Crystal & Symmetry & Method & Formation energy [eV per atom] & measured \\
\hline
Br4 Cs1 F4 Fr3 & Amm2 & r2SCAN & -2.0 & - \\
K2SeBr6 & P4/mnc & r2SCAN+rVV10 & -1.0 & - \\
Y4PTe2Se & P2/m & r2SCAN+rVV10 & -1.8 & - \\
TaNbRu$_6$ intermetallic & P4/mmm & AM05 & -0.1 & - \\
Ni6Zn2N & Fm-3m & rev-vdW-DF2 & -0.2 & - \\
SrCa$_3$Al$_6$O$_{12}$ (strontium calcium aluminum oxide) & R3m & r2SCAN & -3.2 & - \\
CsRb$_2$NpCl$_8$ (cesium rubidium neptunium chloride) & P2/m & r2SCAN+rVV10 & -2.1 & - \\
KAg2Cd2F7 & Imm2 & r2SCAN & -2.1 & - \\
Sc$_2$VN$_3$ (scandium vanadium nitride) & P6$_3$/mmc & r2SCAN & -1.8 & - \\
Ti$_3$Ni$_2$Ru intermetallic & P4/mmm & r2SCAN & -0.5 & - \\
nickel diselenide & I4$_1$/amd & r2SCAN & -0.3 & NiSe2 (Pa-3): formation enthalpy = -115.5 kJ/mol (298.15 K, direct reaction calorimetry) \\
SrCaO$_2$ (strontium calcium oxide) & P4/mmm & r2SCAN & -3.0 & - \\
B1 O1 V3 & Cmcm & r2SCAN & -1.3 & - \\
CaMgTl$_2$I$_6$ (calcium magnesium thallium iodide) & Pm & vdW-DF3-opt1 & -1.4 & - \\
MgGeSi2N4 & I-4 & PET-OMat-S (machine-learned potential) & -0.7 & - \\
Sr$_3$Ca$_3$Sn$_{10}$ intermetallic & C2 & HSE06 & -0.5 & - \\